DFT results

## ordered Ta0.5Nb0.5Fe (Fm-3m, #225)
DFT-r2SCAN results
average volume of tantalum atoms by Bader partitioning: 15.2 Å3
average volume of niobium atoms by Bader partitioning: 14.2 Å3
average volume of iron atoms by Bader partitioning: 14.3 Å3

## Al1 La2 Ni2 (C2/c, #15)
DFT-r2SCAN results
average volume of lanthanum atoms by Bader partitioning: 23.0 Å3
average volume of nickel atoms by Bader partitioning: 20.2 Å3
average volume of aluminum atoms by Bader partitioning: 17.8 Å3

## KCuHfTe2S (Cmcm)
r2SCAN+rVV10 results
average volume of potassium atoms by Bader partitioning: 20.5 Å3
average volume of copper atoms by Bader partitioning: 13.7 Å3
average volume of hafnium atoms by Bader partitioning: 14.0 Å3
average volume of tellurium atoms by Bader partitioning: 39.3 Å3
average volume of sulfur atoms by Bader partitioning: 25.9 Å3

## Cu3 Mg9 Sr1 (C2/m, #12)
DFT-r2SCAN results
average volume of strontium atoms by Bader partitioning: 21.4 Å3
average volume of magnesium atoms by Bader partitioning: 12.1 Å3
average volume of copper atoms by Bader partitioning: 46.1 Å3

## Bi1 Sb3 Te6 (R-3m, #166)
r2SCAN+rVV10 results
average volume of bismuth atoms by Bader partitioning: 26.9 Å3
average volume of antimony atoms by Bader partitioning: 25.9 Å3
average volume of tellurium atoms by Bader partitioning: 38.3 Å3

## C22H18Cl2N2Pd (P-1, #2)
r2SCAN+rVV10 results
average volume of nitrogen atoms by Bader partitioning: 11.6 Å3
average volume of hydrogen atoms by Bader partitioning: 6.1 Å3
average volume of palladium atoms by Bader partitioning: 19.5 Å3
average volume of carbon atoms by Bader partitioning: 10.7 Å3
average volume of chlorine atoms by Bader partitioning: 30.8 Å3

## Np1 Rb3 S6 U2 (C2/m, #12)
r2SCAN+rVV10 results
average volume of rubidium atoms by Bader partitioning: 27.6 Å3
average volume of uranium atoms by Bader partitioning: 21.7 Å3
average volume of neptunium atoms by Bader partitioning: 21.6 Å3
average volume of sulfur atoms by Bader partitioning: 32.2 Å3

## In2 P1 Pd6 (P-62m, #189)
DFT-r2SCAN results
average volume of palladium atoms by Bader partitioning: 16.8 Å3
average volume of indium atoms by Bader partitioning: 15.4 Å3
average volume of phosphorus atoms by Bader partitioning: 12.1 Å3

## HfF4·3H2O (P2_1/c, #14)
r2SCAN+rVV10 results
average volume of hafnium atoms by Bader partitioning: 9.2 Å3
average volume of oxygen atoms by Bader partitioning: 17.0 Å3
average volume of hydrogen atoms by Bader partitioning: 1.6 Å3
average volume of fluorine atoms by Bader partitioning: 14.0 Å3

## PuBr3-type DyCl3
r2SCAN+rVV10 results
average volume of dysprosium atoms by Bader partitioning: 14.7 Å3
average volume of chlorine atoms by Bader partitioning: 26.4 Å3

## Bi4 Sn1 Sr2 (P-4m2, #115)
r2SCAN+rVV10 results
average volume of strontium atoms by Bader partitioning: 20.7 Å3
average volume of tin atoms by Bader partitioning: 33.0 Å3
average volume of bismuth atoms by Bader partitioning: 41.5 Å3

## As2 Rh1 (P2_1/c, #14)
DFT-r2SCAN results
average volume of rhodium atoms by Bader partitioning: 16.1 Å3
average volume of arsenic atoms by Bader partitioning: 18.1 Å3

## SrCaCu2Sb2 (P-3m1)
DFT-r2SCAN results
average volume of strontium atoms by Bader partitioning: 19.9 Å3
average volume of calcium atoms by Bader partitioning: 14.4 Å3
average volume of copper atoms by Bader partitioning: 19.7 Å3
average volume of antimony atoms by Bader partitioning: 37.1 Å3

## Au1 Sn2 Te1 (R-3m, #166)
r2SCAN+rVV10 results
average volume of gold atoms by Bader partitioning: 26.2 Å3
average volume of tin atoms by Bader partitioning: 22.3 Å3
average volume of tellurium atoms by Bader partitioning: 33.8 Å3

## Al4 Cr1 Mn1 (P4/mmm, #123)
DFT-r2SCAN results
average volume of chromium atoms by Bader partitioning: 16.7 Å3
average volume of manganese atoms by Bader partitioning: 17.4 Å3
average volume of aluminum atoms by Bader partitioning: 12.6 Å3

## La5ZnSi3 (P-62m)
DFT-r2SCAN results
average volume of lanthanum atoms by Bader partitioning: 24.8 Å3
average volume of zinc atoms by Bader partitioning: 23.2 Å3
average volume of silicon atoms by Bader partitioning: 33.5 Å3

## Be1 F4 K1 Na1 (P2_1/m, #11)
DFT-r2SCAN results
average volume of potassium atoms by Bader partitioning: 18.4 Å3
average volume of sodium atoms by Bader partitioning: 8.2 Å3
average volume of beryllium atoms by Bader partitioning: 1.3 Å3
average volume of fluorine atoms by Bader partitioning: 15.4 Å3

## Ga3 Mg8 Sn3 (P-1, #2)
DFT-r2SCAN results
average volume of magnesium atoms by Bader partitioning: 8.7 Å3
average volume of gallium atoms by Bader partitioning: 30.5 Å3
average volume of tin atoms by Bader partitioning: 46.2 Å3

## Rb3Hg2NiCl9 (P-3m1)
r2SCAN+U+rVV10 results
average volume of rubidium atoms by Bader partitioning: 28.7 Å3
average volume of mercury atoms by Bader partitioning: 18.6 Å3
average volume of nickel atoms by Bader partitioning: 10.2 Å3
average volume of chlorine atoms by Bader partitioning: 29.5 Å3

## Bi1 Ca1 O6 Sb1 Sr1 (P222, #16)
DFT-r2SCAN results
average volume of strontium atoms by Bader partitioning: 17.2 Å3
average volume of calcium atoms by Bader partitioning: 12.7 Å3
average volume of bismuth atoms by Bader partitioning: 16.9 Å3
average volume of antimony atoms by Bader partitioning: 9.0 Å3
average volume of oxygen atoms by Bader partitioning: 14.7 Å3

## Ca2 Ir3 Si4 Zn1 (P-4m2, #115)
DFT-r2SCAN results
average volume of calcium atoms by Bader partitioning: 12.6 Å3
average volume of iridium atoms by Bader partitioning: 26.0 Å3
average volume of zinc atoms by Bader partitioning: 13.7 Å3
average volume of silicon atoms by Bader partitioning: 13.0 Å3

## Ge2 Ru1 Sm2 (C2/m, #12)
DFT-r2SCAN results
average volume of samarium atoms by Bader partitioning: 20.2 Å3
average volume of ruthenium atoms by Bader partitioning: 21.5 Å3
average volume of germanium atoms by Bader partitioning: 23.2 Å3

## Li1 Na2 S4 U1 (P2/m, #10)
DFT-r2SCAN results
average volume of sodium atoms by Bader partitioning: 9.3 Å3
average volume of lithium atoms by Bader partitioning: 3.9 Å3
average volume of uranium atoms by Bader partitioning: 18.4 Å3
average volume of sulfur atoms by Bader partitioning: 32.7 Å3

## Ba2 Sb3 Sr2 (C2/m, #12)
r2SCAN+rVV10 results
average volume of barium atoms by Bader partitioning: 32.1 Å3
average volume of strontium atoms by Bader partitioning: 22.9 Å3
average volume of antimony atoms by Bader partitioning: 58.0 Å3

## IrPd2Zn3 (P4/mmm)
DFT-r2SCAN results
average volume of iridium atoms by Bader partitioning: 18.0 Å3
average volume of palladium atoms by Bader partitioning: 16.5 Å3
average volume of zinc atoms by Bader partitioning: 10.5 Å3

## K2 Sc2 Se6 Sn1 (C2/m, #12)
r2SCAN+rVV10 results
average volume of potassium atoms by Bader partitioning: 22.1 Å3
average volume of scandium atoms by Bader partitioning: 10.8 Å3
average volume of tin atoms by Bader partitioning: 16.6 Å3
average volume of selenium atoms by Bader partitioning: 36.5 Å3

## As2 P6 Sr5 (C2/m, #12)
r2SCAN+rVV10 results
average volume of strontium atoms by Bader partitioning: 19.8 Å3
average volume of arsenic atoms by Bader partitioning: 35.9 Å3
average volume of phosphorus atoms by Bader partitioning: 28.3 Å3

## Mg1 Ni1 O6 Ti2 (R3, #146)
r2SCAN+U results
average volume of magnesium atoms by Bader partitioning: 4.7 Å3
average volume of nickel atoms by Bader partitioning: 8.9 Å3
average volume of titanium atoms by Bader partitioning: 6.9 Å3
average volume of oxygen atoms by Bader partitioning: 12.4 Å3

## Al5 Cu1 Sc6 (Cmmm, #65)
DFT-r2SCAN results
average volume of scandium atoms by Bader partitioning: 12.5 Å3
average volume of copper atoms by Bader partitioning: 22.1 Å3
average volume of aluminum atoms by Bader partitioning: 26.1 Å3

## Al3 Ni12 Sn1 (P4/mmm, #123)
DFT-r2SCAN results
average volume of nickel atoms by Bader partitioning: 12.7 Å3
average volume of aluminum atoms by Bader partitioning: 5.1 Å3
average volume of tin atoms by Bader partitioning: 14.4 Å3

## Cr3 Fe1 O24 P6 (P1, #1)
r2SCAN+U results
average volume of iron atoms by Bader partitioning: 7.2 Å3
average volume of chromium atoms by Bader partitioning: 6.4 Å3
average volume of phosphorus atoms by Bader partitioning: 2.8 Å3
average volume of oxygen atoms by Bader partitioning: 15.2 Å3

## TiFe3C (Pm-3m)
DFT-r2SCAN results
average volume of titanium atoms by Bader partitioning: 10.3 Å3
average volume of iron atoms by Bader partitioning: 12.3 Å3
average volume of carbon atoms by Bader partitioning: 8.9 Å3